Q: What does r2SCAN give for Sc$_{2}$MgCu in P4/mmm, No. 123?
A: The resistivity × MFP, worst axis is 15.4 ×10⁻¹⁶ Ω m².

Task: estimate the r2SCAN result for Pd$_{2}$InGa in P6$_{3}$/mmc, No. 194.
Answer: K$_{0}$ 128 GPa

Q: What does r2SCAN give for Pt2Zn13 in P-1?
A: The elastic stiffness C44 is 46.5 GPa, the elastic stiffness C55 is 35.4 GPa, the elastic stiffness C66 is 31.4 GPa, the elastic stiffness C14 is 3.3 GPa, the elastic stiffness C15 is -6.0 GPa and the elastic stiffness C16 is 12.1 GPa.

Task: estimate the r2SCAN result for Ti$_{3}$Pd$_{2}$Zn in Pmmm, No. 47.
Answer: size of the Zn NMR quadrupolar coupling C$_{Q}$ 13.2 MHz and Zn NQR frequency ν$_{NQR}$ (highest line) 3.88 MHz

Q: What does r2SCAN give for Sc$_{4}$Mg$_{3}$Pd in P4/mmm, No. 123?
A: The N_3d(E$_{F}$) of Sc in states/(eV·Sc atom) is 0.96 and the N_4d(E$_{F}$) of Pd in states/(eV·Pd atom) is 0.15.

Q: What does HSE06 give for Ni3Fe4(PO4)6 in P-1?
A: The electronic dielectric constant is 3.51, the refractive index (RI) is 1.87, the optical birefringence is 0.064, the reflectance R (hν < E$_{g}$) is 0.092 and the α$_{el}$ is 43.9 Å³ per formula unit.

Q: What does r2SCAN+rVV10 give for Cu2HgSnTe2S2 in C2, No. 5?
A: The K$_{0}$ is 61 GPa.

Q: What does HSE06 with spin-orbit coupling give for SnS$_{2}$ in I-42d, No. 122?
A: The electron density-of-states effective mass on the n side is 0.42 m_0 and the calculated E$_{g}$^dir − E$_{g}$ is 0.00 eV.

Task: estimate the r2SCAN result for NdPt5 in P6/mmm (remark: metallic, and in good metals electrons carry most of the heat).
Answer: κ$_{el}$ at 300 K from the Wiedemann–Franz relation 33 W/(m·K), bulk modulus divided by modulus of rigidity 2.54, longitudinal sound velocity 4.27 km/s, transverse wave speed c$_{T}$ 2.17 km/s, average sound speed v$_{avg}$ 2.43 km/s, θ$_{Debye}$ 274 K and lower limit of lattice thermal conductivity 0.69 W/(m·K)

Task: estimate the r2SCAN result for Zr$_{2}$CoRu in P4/mmm, No. 123.
Answer: Drude plasma frequency 4.31 eV, Fermi velocity v$_{F}$ (rms) 4.99 ×10⁵ m/s, interconnect figure of merit ρλ 14.1 ×10⁻¹⁶ Ω m², minimum unscreened plasma frequency 4.21 eV, ω$_{p}$,max 4.36 eV and ρλ product along the best axis 13.8 ×10⁻¹⁶ Ω m²

Task: estimate the r2SCAN+rVV10 with HSE06 band edges result for interstitial H in CdSnAsP in I212121 (in the growth that favours it most).
Answer: midgap formation energy 1.07 eV

Task: estimate the r2SCAN result for KBiSe$_{2}$ in R3m, No. 160 (external pressure of 4.5 GPa).
Answer: softest optical mode frequency at q = 0 (negative if unstable) 75.25 cm⁻¹, ε$_{∞}$ (isotropic average) 8.262 and isotropically averaged refractive index n(λ → ∞) 2.874

Q: What does r2SCAN give for Fe$_{5}$Ni$_{6}$Zn in Immm, No. 71?
A: The ⟨q$_{Bader}$⟩(Fe) is 0.35 e, the ⟨q$_{Bader}$⟩(Ni) is -0.32 e and the ⟨q$_{Bader}$⟩(Zn) is 0.16 e.

Q: What does r2SCAN give for Sc9ZrIn2 in P4/mmm?
A: The shear modulus G is 36.1 GPa, the Young's modulus (Y) is 91.2 GPa, the Poisson coefficient is 0.26, the crystal density is 4.26 g cm⁻³, the bulk modulus −V(∂P/∂V) is 64.1 GPa and the elastic anisotropy index Aᵁ is 1.4.

Task: estimate the r2SCAN+U result for SrCrVO$_{5}$ in C2/c, No. 15.
Answer: zz component of the Sr electric-field-gradient tensor in its principal axis system 11.0 ×10²¹ V/m², Sr quadrupolar asymmetry parameter η$_{Q}$ 0.47, size of the Sr NMR quadrupolar coupling C$_{Q}$ 81.0 MHz, Sr NQR frequency ν$_{NQR}$ (highest line) 13.3 MHz, zz component of the Cr electric-field-gradient tensor in its principal axis system -14.2 ×10²¹ V/m² and Cr quadrupolar asymmetry parameter η$_{Q}$ 0.08

Q: What does r2SCAN+rVV10 give for amorphous Ge59Ga41 oxide (remark: a learned potential made the glass)?
A: The mass per unit volume is 4.393 g cm⁻³, the Young's modulus (Y) is 65.6 GPa, the average coordination number of the cations is 4.37, the average bond length is 1.821 Å and the formation energy is -1.80 eV atom⁻¹.

Q: What does r2SCAN+rVV10 give for CaLa2SnO in P4/mmm?
A: The La 5d PDOS per atom integrated over occupied states is 2.2, the occupied La 5d band center relative to the Fermi level is -2.23 eV, the La 4f PDOS per atom integrated over occupied states is 0.2, the occupied La 4f band center relative to the Fermi level is -2.35 eV, the Sn 5s PDOS per atom integrated over occupied states is 1.4 and the occupied Sn 5s band center relative to the Fermi level is -7.44 eV.

Task: estimate the r2SCAN result for the (101) surface of Mn3Co4Si in I4/mmm (ending in half a plane of Co over Si).
Answer: WF 4.51 eV

Q: What does rSCAN give for Bi$_{2}$Te$_{3}$ in R-3c, No. 167?
A: The calculated bandgap is 0.55 eV.
In experiments on Bi2Te3 (phase not stated), the band gap is 0.13 eV (single crystal, 298 K, indirect, from absorption edge shape, optical transmission).

Q: What does HSE06 give for Y$_{14}$Ge$_{4}$O$_{29}$F$_{5}$ in P1, No. 1?
A: The calculated min. direct gap is 2.23 eV.

Task: estimate the r2SCAN result for Sc3TlC in Pm-3m.
Answer: zz component of the Sc electric-field-gradient tensor in its principal axis system -10.4 ×10²¹ V/m², Sc quadrupolar asymmetry parameter η$_{Q}$ 0.00, size of the Sc NMR quadrupolar coupling C$_{Q}$ 55.4 MHz, Sc NQR frequency ν$_{NQR}$ (highest line) 11.9 MHz, zz component of the Tl electric-field-gradient tensor in its principal axis system 0.00 ×10²¹ V/m² and zz component of the C electric-field-gradient tensor in its principal axis system 0.00 ×10²¹ V/m²

Q: What does r2SCAN give for Ta$_{3}$V$_{2}$W$_{4}$ in P-3m1, No. 164?
A: The L* is 80, the a* (CIELAB colour) is 1, the CIE 1976 b* coordinate is 1 and the CIELAB chroma is 2.

Task: estimate the HSE06 result for MgGaRhO$_{4}$ in Imma, No. 74.
Answer: electronic dielectric constant 4.39, refractive index (RI) 2.10, optical birefringence 0.104, reflectance R (hν < E$_{g}$) 0.125 and α$_{el}$ 9.26 Å³ per formula unit

Task: estimate the r2SCAN+U result for TlBaPuCl6 in Cc.
Answer: atomic volume 29.8 Å^3/atom

Q: What does HSE06 give for NiAs$_{2}$O$_{6}$ in P-31m, No. 162?
A: The calculated min. direct gap is 5.00 eV and the calculated band gap including spin-orbit coupling is 4.61 eV.

Task: estimate the r2SCAN result for monoclinic CoGe in C2/m.
Answer: real part ε$_{1}$ of the complex permittivity for 633 nm light 1.8 and imaginary part of the relative permittivity at 633 nm 16

Task: estimate the r2SCAN+rVV10 with HSE06 band edges result for the iridium oxide (110)/single-layer phosphorene junction (remark: the sheet didn't stay whole; this method failed a lab check: a barrier's change between two contacts, against spectra).
Answer: n-type SBH 0.306 eV and p-type SBH 1.21 eV

Q: What does r2SCAN give for Ti$_{2}$MnNiIr$_{2}$Ga$_{2}$ in P-4m2, No. 115?
A: The interband contribution to ε$_{2}$ at 0.5 eV is 41, the interband contribution to ε$_{2}$ at 0.75 eV is 31, the interband contribution to ε$_{2}$ at 1 eV is 29, the interband contribution to ε$_{2}$ at 1.25 eV is 22, the interband contribution to ε$_{2}$ at 1.5 eV is 24 and the interband contribution to ε$_{2}$ at 2 eV is 24.

Task: estimate the PET-OMat-S (machine-learned potential) result for Co9ZnGa2 in P4/mmm.
Answer: G$_{VRH}$ 50.79 GPa, Young's modulus (Voigt–Reuss–Hill average) 138.8 GPa, single-crystal elastic constant C11 206.2 GPa, single-crystal elastic constant C12 157.1 GPa, single-crystal elastic constant C13 156.5 GPa and single-crystal elastic constant C33 206.9 GPa

Q: What does r2SCAN give for CsK$_{2}$AuO$_{2}$ in Pnma, No. 62?
A: The pressure derivative of the band gap is 49.1 meV/GPa, the calculated volumetric deformation potential of the energy gap is -1.40 eV, the calculated hydrostatic deformation potential of the lowest direct gap (dE/d ln V) is -1.49 eV and the bulk modulus −V(∂P/∂V) is 28.6 GPa.

Q: What does r2SCAN+rVV10 give for C$_{4}$H$_{8}$ClCuOS in P2$_{1}$/c, No. 14?
A: The elastic stiffness C46 is -4.0 GPa.

Q: What does r2SCAN give for RbSr(BH4)3 in Pna21?
A: The crystal density is 1.89 g cm⁻³.